First-principles data

| formula | space group | functional | result |
|---|---|---|---|
| Mn₉Ta₂Sc | R-3m | DFT-r2SCAN | plasma frequency 1.08 eV; rms Fermi velocity 1.02 ×10⁵ m/s; resistivity times mean free path 46.9 ×10⁻¹⁶ Ω m²; lowest plasma frequency 1.06 eV; highest plasma frequency 1.11 eV; resistivity times mean free path along best axis 42.1 ×10⁻¹⁶ Ω m² |
| PdSc₂Ge₂ | C2/m | DFT-r2SCAN | plasma frequency 2.70 eV; rms Fermi velocity 3.21 ×10⁵ m/s; resistivity times mean free path 24.7 ×10⁻¹⁶ Ω m²; lowest plasma frequency 2.28 eV; highest plasma frequency 2.94 eV; resistivity times mean free path along best axis 21.0 ×10⁻¹⁶ Ω m² |
| Al₂GaRu₂NiHf₃ | Amm2 | DFT-r2SCAN | plasma frequency 3.27 eV; rms Fermi velocity 3.48 ×10⁵ m/s; resistivity times mean free path 17.4 ×10⁻¹⁶ Ω m²; lowest plasma frequency 2.40 eV; highest plasma frequency 4.53 eV; resistivity times mean free path along best axis 9.28 ×10⁻¹⁶ Ω m² |
| FeZnAc₂O₆ | C2/m | r2SCAN+U | plasma frequency 2.12 eV; rms Fermi velocity 4.25 ×10⁵ m/s; resistivity times mean free path 49.7 ×10⁻¹⁶ Ω m²; lowest plasma frequency 2.05 eV; highest plasma frequency 2.22 eV; resistivity times mean free path along best axis 46.6 ×10⁻¹⁶ Ω m² |
| CuPd₆Fe₅ | Immm | DFT-r2SCAN | plasma frequency 5.60 eV; rms Fermi velocity 5.89 ×10⁵ m/s; resistivity times mean free path 13.0 ×10⁻¹⁶ Ω m²; lowest plasma frequency 5.42 eV; highest plasma frequency 5.84 eV; resistivity times mean free path along best axis 10.9 ×10⁻¹⁶ Ω m² |
| Al₂CuPt | Fm-3m | DFT-r2SCAN | plasma frequency 7.45 eV; rms Fermi velocity 11.8 ×10⁵ m/s; resistivity times mean free path 10.5 ×10⁻¹⁶ Ω m² |
| LaNi2Al | Pmma | DFT-r2SCAN | plasma frequency 3.69 eV; rms Fermi velocity 4.56 ×10⁵ m/s; resistivity times mean free path 17.2 ×10⁻¹⁶ Ω m²; lowest plasma frequency 3.39 eV; highest plasma frequency 3.89 eV; resistivity times mean free path along best axis 15.7 ×10⁻¹⁶ Ω m² |
| PrB₂C₂ | P4/mbm | DFT-r2SCAN | plasma frequency 5.16 eV; rms Fermi velocity 7.82 ×10⁵ m/s; resistivity times mean free path 15.5 ×10⁻¹⁶ Ω m²; lowest plasma frequency 4.89 eV; highest plasma frequency 5.29 eV; resistivity times mean free path along best axis 15.1 ×10⁻¹⁶ Ω m² |
| Bi₂GaIn₂ | Ibam | r2SCAN+rVV10 | plasma frequency 6.44 eV; rms Fermi velocity 9.42 ×10⁵ m/s; resistivity times mean free path 12.0 ×10⁻¹⁶ Ω m²; lowest plasma frequency 5.18 eV; highest plasma frequency 7.55 eV; resistivity times mean free path along best axis 9.27 ×10⁻¹⁶ Ω m² |
| C₃₂H₁₆CuF₁₂N₈Sb₂ | P-1 | r2SCAN+rVV10 | plasma frequency 0.24 eV; rms Fermi velocity 0.51 ×10⁵ m/s; resistivity times mean free path 667 ×10⁻¹⁶ Ω m²; lowest plasma frequency 0.08 eV; highest plasma frequency 0.37 eV; resistivity times mean free path along best axis 302 ×10⁻¹⁶ Ω m² |
| AgZrSc | C2/m | DFT-r2SCAN | plasma frequency 2.62 eV; rms Fermi velocity 2.99 ×10⁵ m/s; resistivity times mean free path 22.8 ×10⁻¹⁶ Ω m²; lowest plasma frequency 2.53 eV; highest plasma frequency 2.75 eV; resistivity times mean free path along best axis 21.1 ×10⁻¹⁶ Ω m² |
| ScCuCsTe₃ | P2₁/m | r2SCAN+rVV10 | plasma frequency 2.28 eV; rms Fermi velocity 4.43 ×10⁵ m/s; resistivity times mean free path 45.1 ×10⁻¹⁶ Ω m²; lowest plasma frequency 0.15 eV; highest plasma frequency 2.96 eV; resistivity times mean free path along best axis 26.8 ×10⁻¹⁶ Ω m² |
| V3Ag | Cmmm | DFT-r2SCAN | plasma frequency 3.95 eV; rms Fermi velocity 3.04 ×10⁵ m/s; resistivity times mean free path 10.7 ×10⁻¹⁶ Ω m²; lowest plasma frequency 3.25 eV; highest plasma frequency 4.47 eV; resistivity times mean free path along best axis 7.94 ×10⁻¹⁶ Ω m² |
| InZrMg₂ | P4/mmm | DFT-r2SCAN | plasma frequency 4.09 eV; rms Fermi velocity 5.38 ×10⁵ m/s; resistivity times mean free path 17.8 ×10⁻¹⁶ Ω m²; lowest plasma frequency 4.06 eV; highest plasma frequency 4.10 eV; resistivity times mean free path along best axis 16.6 ×10⁻¹⁶ Ω m² |
| In₅Sr₃ | Cmcm | DFT-r2SCAN | plasma frequency 2.51 eV; rms Fermi velocity 5.15 ×10⁵ m/s; resistivity times mean free path 41.6 ×10⁻¹⁶ Ω m²; lowest plasma frequency 1.81 eV; highest plasma frequency 3.36 eV; resistivity times mean free path along best axis 23.2 ×10⁻¹⁶ Ω m² |
| Pt₁₂Pd₃Mo | P4/mmm | DFT-r2SCAN | plasma frequency 4.20 eV; rms Fermi velocity 2.73 ×10⁵ m/s; resistivity times mean free path 9.11 ×10⁻¹⁶ Ω m²; lowest plasma frequency 2.63 eV; highest plasma frequency 4.80 eV; resistivity times mean free path along best axis 7.33 ×10⁻¹⁶ Ω m² |